PET-OMat-S (machine-learned potential) run on FeTi2Si2 (C2/m) finished: unit cell volume = 280.7 Å³, number of atoms in the cell = 20
DFT-r2SCAN run on Cs3TaO4 (Imm2) finished: cell volume (Z = 2) = 421.3 Å³